DFT results

PBEsol gives Sc4Ga2O in I4/mmm (temperature: 300, grain: 20) (remark: without scattering by electrons; metallic, and in good metals electrons carry most of the heat; the lattice part leaves out scattering by electrons, so may be too high) a maximum directional κ_lat at room temperature from the phonon BTE with PBEsol force constants of 8.88 W/m-K, an average κ_L at room temperature without isotope scattering (PBEsol, phonon BTE) of 6.91 W/m-K, an a-axis lattice thermal conductivity at room temperature (BTE, PBEsol) of 8.88 W/m-K, a PBEsol phonon thermal conductivity in the b direction at room temperature from Boltzmann transport theory of 8.88 W/m-K and a κ_L along the c axis at room temperature from the phonon BTE with PBEsol of 2.79 W/m-K.